Computed values

tetragonal Ba2CaGa2O6 in I4/mmm | r²SCAN | cell volume V (Z = 2) 309.5 Å³
orthorhombic Mg2CdZnTe2Se2 in Pmm2 | r²SCAN | cell volume V 233.9 Å³ | number of atoms in the cell 8
rhombohedral Hg9O in R-3m | r2SCAN+rVV10 | cell volume V (hexagonal axes) 693.9 Å³ | number of atoms in the cell 30 | volume per atom 23.13 Å³
orthorhombic Sc4CSeS2 in Cccm | PET-OMAD-S (machine-learned potential) | cell volume V 534.4 Å³ | number of atoms in the cell 32 | volume per atom 16.70 Å³
orthorhombic KCu2NbS4 in Ama2 | r2SCANh | cell volume V (32 atoms) 757.4 Å³
W3Re in Pm-3n | EAM (force field) | cell volume V 124.9 Å³ | number of atoms in the cell 8 | volume per atom 15.61 Å³
tetragonal Zr4RuPd in P4/mmm | WC | cell volume V 114.1 Å³ | number of atoms in the cell 6
rhombohedral Rb2Pt3Se4 in R-3m | r2SCAN+rVV10 | cell volume V (hexagonal axes, 27 atoms) 771.9 Å³ | volume per atom 28.59 Å³
Cs2AgLaCl6 in Fm-3m | RPBE | cell volume V (40 atoms) 1427 Å³
SmPtSi in I41md | r²SCAN | cell volume V (12 atoms) 249.1 Å³
trigonal Li2PbZn3Cl12 in P-31m | r²SCAN | cell volume V (18 atoms) 416.2 Å³
nitratine (NaNO3) in R-3c | LDA | cell volume V (hexagonal axes) 341.2 Å³ | number of atoms in the cell 30